FeMnTa2 in P4/mmm / rVV10 / net moment m per formula unit: 0.72 Bohr magnetons
As2Mo6Te6Th in R-3 / r2SCAN / magnetic moment: 0.00 μB/formula unit
As4Te3 in R-3m / r2SCAN+rVV10 / magnetic moment: 0.00 μB/formula unit
CoFeSn in P6_3/mmc / PBE / total magnetic moment: 3.34 μB per formula unit
Cl11N3P4 in P1 / r2SCAN+D4 / magnetic moment: 0.00 μB per formula unit
Cl6NS2Sb in Immm / r2SCAN+rVV10 / total spin moment per formula unit: 0.00 μB
C2Cr2V in Cmcm / PBE / net moment per formula unit: 0.00 μB
Al7MgNi6Si2Tb2 in Cmmm / PBEsol (remark: 4f moments left out) / total magnetic moment: 0.00 μB per formula unit
CrGeHf in Pnma / r2SCAN / magnetic moment: 0.00 μB per formula unit
Fe3Ge in Pm-3m / mBEEF / net magnetic moment: 7.58 μB/formula unit
BaMgSbF in P4/nmm / r2SCAN / total magnetic moment: 0.00 μB per formula unit
Au3Rb5S4 in C2 / r2SCAN+rVV10 / total spin moment: 0.00 μB/formula unit
Cs4RbNp3O12 in Immm / r2SCAN / net moment: 0.00 μB/formula unit
Er2MgTe4 in Fd-3m / PBE (remark: 4f moments left out) / total spin moment per formula unit: 0.00 μB
Mg2N3Tc in P-1 / r2SCAN / magnetic moment: 0.00 μB per formula unit
CaLa2Po2Sb in P-3m1 / r2SCAN+rVV10 / total magnetic moment: 0.00 μB per formula unit
Mo3NZn3 in Fd-3m / r2SCANh / total magnetic moment: 0.34 μB per formula unit
CuGe2Pr in Cmcm / r2SCAN (remark: 4f moments left out) / total magnetic moment: 0.00 μB per formula unit
lead fluoride in P-3m1 / PBE / total magnetic moment: 0.00 μB/formula unit
Cs2P4SnZn3 in Cm / r2SCAN+rVV10 / magnetic moment: 0.00 μB per formula unit
La2Cr2B3 in Cmm2 / r2SCAN / total spin moment: 0.2 μB per formula unit
strontium hydroxide in Pnma / HSE06+D3 / net moment: 0.00 μB/formula unit
AgK2Mg3Sb3 in P-62m / r2SCAN / total spin moment: 0.00 μB/formula unit
BaCuPdSb2 in I-4m2 / r2SCAN+rVV10 / magnetic moment: 0.00 μB per formula unit